First-principles data

With r2SCAN, we obtain for PbCd2O4 in Pbam an average QTAIM charge of Pb of 2.09 e, an average QTAIM charge of Cd of 1.30 e and an average QTAIM charge of O of -1.17 e.

Calculations on Na2CaUSe4 in P2/m with r2SCAN+rVV10 yield an average QTAIM charge of Na of 0.86 e, an average QTAIM charge of Ca of 1.49 e, an average QTAIM charge of U of 1.99 e and an average QTAIM charge of Se of -1.30 e.

Calculations on CaCu2Al9 in I41/amd with r2SCAN yield an average QTAIM charge of Ca of 1.36 e, an average QTAIM charge of Cu of -1.82 e and an average QTAIM charge of Al of 0.25 e.

With r2SCAN, we obtain for PtSiP in P21 an average QTAIM charge of Pt of -0.98 e, an average QTAIM charge of Si of 1.37 e and an average QTAIM charge of P of -0.39 e.

Calculations on Co2Ni9Ir in P4/mmm with r2SCAN yield an average QTAIM charge of Co of 0.23 e, an average QTAIM charge of Ni of 0.01 e and an average QTAIM charge of Ir of -0.55 e.

Calculations on Ca5In2As in I4/mcm with r2SCAN yield an average QTAIM charge of Ca of 1.28 e, an average QTAIM charge of In of -1.88 e and an average QTAIM charge of As of -2.27 e.

Calculations on Li2SnS3 in C2/c with r2SCAN yield an average QTAIM charge of Li of 0.90 e, an average QTAIM charge of Sn of 1.74 e and an average QTAIM charge of S of -1.18 e.

With r2SCAN+rVV10, we obtain for BaIrSb in P213 an average QTAIM charge of Ba of 1.29 e, an average QTAIM charge of Ir of -1.27 e and an average QTAIM charge of Sb of -0.02 e.

Calculations on SnTeSe4 in C2/m with r2SCAN+rVV10 yield an average QTAIM charge of Sn of 1.34 e, an average QTAIM charge of Te of 0.90 e and an average QTAIM charge of Se of -0.56 e.

Calculations on La3Ga2 in C2/c with r2SCAN yield an average QTAIM charge of La of 0.98 e and an average QTAIM charge of Ga of -1.47 e.

With r2SCAN+U, we obtain for Ba3MnSn2O9 in P-3m1 an average QTAIM charge of Ba of 1.58 e, an average QTAIM charge of Mn of 2.03 e, an average QTAIM charge of Sn of 2.57 e and an average QTAIM charge of O of -1.32 e.

With r2SCAN, we obtain for Bi2CuMnS5 in Cmc21 an average QTAIM charge of Bi of 1.33 e, an average QTAIM charge of Cu of 0.58 e, an average QTAIM charge of Mn of 1.32 e and an average QTAIM charge of S of -0.91 e.

With r2SCAN, we obtain for Ta2MoZn in P4/mmm an average QTAIM charge of Ta of 0.65 e, an average QTAIM charge of Mo of -0.60 e and an average QTAIM charge of Zn of -0.71 e.

With r2SCAN, we obtain for ScWMn in Imma an average QTAIM charge of Sc of 1.49 e, an average QTAIM charge of W of -1.06 e and an average QTAIM charge of Mn of -0.43 e.

Calculations on SrMoO4 in C2/m with r2SCAN yield an average QTAIM charge of Sr of 1.70 e, an average QTAIM charge of Mo of 2.72 e and an average QTAIM charge of O of -1.10 e.

Calculations on CaCo2Si3 in Cmcm with r2SCAN yield an average QTAIM charge of Ca of 1.34 e, an average QTAIM charge of Co of -0.70 e and an average QTAIM charge of Si of 0.02 e.